First-principles data

r²SCAN+rVV10 run on Hf-Sc-Zr-O glass (cation ratio Hf:Sc:Zr = 54:25:21) (remark: a learned potential made the glass; this method failed its lab check; its conductivities tend to be low) finished: Allen-Feldman thermal conductivity at 300 K = 0.911 W/(m K), thermal diffusivity at 300 K = 0.353 mm²/s
r²SCAN+rVV10 run on Te-Sb glass (26 at.% Sb, balance Te) (remark: a learned potential made the glass; this method failed its lab check; its conductivities tend to be low) finished: Allen-Feldman thermal conductivity at 300 K = 0.165 W/(m K), thermal diffusivity at 300 K = 0.144 mm²/s
r²SCAN+rVV10 run on ZTO glass (Zn:Sn = 52:48) (remark: a learned potential made the glass; this method failed its lab check; its conductivities tend to be low) finished: Allen-Feldman thermal conductivity at 300 K = 0.820 W/(m K), thermal diffusivity at 300 K = 0.314 mm²/s
r²SCAN+rVV10 run on In-Sn-W-O glass (cation ratio In:Sn:W = 42:40:18) (remark: a learned potential made the glass; this method failed its lab check; its conductivities tend to be low) finished: Allen-Feldman thermal conductivity at 300 K = 0.682 W/(m K), thermal diffusivity at 300 K = 0.290 mm²/s
r²SCAN+rVV10 run on Ti-Nb-Lu-O glass (cation ratio Ti:Nb:Lu = 62:24:14) (remark: a learned potential made the glass; this method failed its lab check; its conductivities tend to be low) finished: Allen-Feldman thermal conductivity at 300 K = 0.932 W/(m K), thermal diffusivity at 300 K = 0.372 mm²/s